When bismuth on the barium site (Bi_Ba) in orthorhombic Ba2Bi2O7 (Imma) (site 4a: 0 0 0) is calculated with r2SCAN with HSE06 band edges (remark: further charges may be stable; Its formation energy is below zero at every Fermi level, so either the crystal takes up this defect in bulk, or a competing phase that would limit it isn't listed), the charge-state transition level (+/0) referenced to the VBM is 1.42 eV and the charge-state transition level (+/0) under the CBM is 0.01 eV.
When VO2F (P1) is calculated with r2SCAN meta-GGA, the rigidity modulus is 32.7 GPa, the Young's modulus E is 70.7 GPa, the Poisson's ratio ν is 0.08, the volumetric mass density is 3.40 g/cm³, the bulk modulus under hydrostatic loading is 21.0 GPa and the universal anisotropy index (5G_V/G_R + K_V/K_R − 6) is 4.1.
We ran r2SCAN+U shifted to the HSE06 gap on trigonal AgCoScF6 (P-31c) and found that its n(0) is 1.53, its ion-clamped dielectric constant is 2.35, its real part of the complex refractive index at 589 nm is 1.55, its birefringence Δn at long wavelengths is 0.031, its 589 nm birefringence is 0.031 and its Abbe number (ν_d) is 60.
We ran r2SCAN+rVV10 on triclinic C15H17ClN2O (P-1) and found that its C45 is -0.3 GPa, its C46 is 1.0 GPa and its C56 is 1.1 GPa.